DFT results

Crystal; Symmetry; System; Theory; Result
Co4Pd2Pt; Cmmm; -; DFT (r2SCAN); "energy above hull 102 meV/atom; cohesive energy 4.66 eV/atom; states at Fermi level 0.77 per eV per atom; unenhanced Sommerfeld coefficient 12.74 mJ/(mol K²); density 11.78 g/cm³; formation energy with spin-orbit coupling 0.028 eV/atom"
Mg1 Mn2 Rh3; P4/mmm; -; DFT (r2SCAN); "energy above hull 8 meV/atom; cohesive energy 4.53 eV/atom; states at Fermi level 0.78 per eV per atom; unenhanced Sommerfeld coefficient 11.04 mJ/(mol K²); density 8.67 g/cm³"
Hf1 Mg1 Zr1; I4mm; -; a learned potential, harmonic, on a structure that the potential relaxed and DFT didn't; "ratio of the lowest phonon gap's upper edge to its lower (1 if there is no gap) by a learned potential 1; zero-point energy by a learned potential 27.8 meV per atom; vibrational entropy at 298 K by a learned potential 107.1 J/(mol K)"
Ag3 Al2 La1; P6/mmm; -; DFT (r2SCAN); "energy above hull 85 meV/atom; cohesive energy 3.56 eV/atom; states at Fermi level 0.51 per eV per atom; unenhanced Sommerfeld coefficient 7.14 mJ/(mol K²); density 7.07 g/cm³"
Ni2 Y5 Zn1; I4/mcm; -; DFT (r2SCAN); "energy above hull 26 meV/atom; cohesive energy 4.19 eV/atom; states at Fermi level 0.94 per eV per atom; unenhanced Sommerfeld coefficient 17.84 mJ/(mol K²); density 5.49 g/cm³"
In1 Se6 Ti3; R-3; -; r²SCAN+rVV10; "energy above hull 52 meV/atom; cohesive energy 4.53 eV/atom; states at Fermi level 0.42 per eV per atom; unenhanced Sommerfeld coefficient 9.8 mJ/(mol K²); density 4.77 g/cm³"
Fe2 Ga2 Mn6 Si1 Ti6 V1; C2/m; double counting: fixed, bands: pbesol, kelvin: 600; PBEsol+DMFT at 600 K with a fixed double counting; "magnetic ions' share of the states at the poorer edge of the gap by DMFT, taken as 0 if there is no gap or a wide band sets it 0.00 %; electronic heat capacity coefficient by DMFT 97 mJ/(mol K²)"
Al3 C3 Sc4 Y2; C2/c; -; DFT (r2SCAN); "energy above hull 69 meV/atom; cohesive energy 5.39 eV/atom; states at Fermi level 0.49 per eV per atom; unenhanced Sommerfeld coefficient 13.8 mJ/(mol K²); density 3.58 g/cm³"